When TlAlSiO4 in P63 is calculated with SevenNet-l3i5 (machine-learned potential), the volume of the conventional unit cell (Z = 2) is 219.1 Å³.
We ran HSE06 on strontium vanadium palladium sulfide (SrV2PdS8) in P-3, #147 and found that its volume of the conventional unit cell is 259.5 Å³ and its number of atoms in the cell is 12.
When ordered Ga0.2Al0.8Sb in R3m, #160 is calculated with PBE, the volume of the conventional unit cell (hexagonal axes) is 906.3 Å³, the number of atoms in the cell is 30 and the volume per atom is 30.21 Å³.
When tetragonal silicon(IV) sulfide is calculated with B3LYP, the volume of the conventional unit cell (12 atoms) is 287.3 Å³.
When LaCoAs in I41md is calculated with r2SCAN+rVV10 (remark: doubtful: a missing or small moment may come from starting with too little spin, or none), the volume of the conventional unit cell is 241.0 Å³ and the number of formula units Z is 4.
When PdCu2Sn4 intermetallic in C2/m, #12 is calculated with PBEsol, the volume of the conventional unit cell (14 atoms) is 274.3 Å³ and the volume per atom is 19.59 Å³.
We ran r2SCAN+rVV10 on lanthanum niobium fluoride (LaNbF7) in P21/c, #14 and found that its volume of the conventional unit cell is 443.9 Å³ and its number of atoms in the cell is 36.
When caesium hexafluorohafnate in P-3m1, #164 is calculated with optB88-vdW, the volume of the conventional unit cell (9 atoms) is 174.5 Å³ and the volume per atom is 19.39 Å³.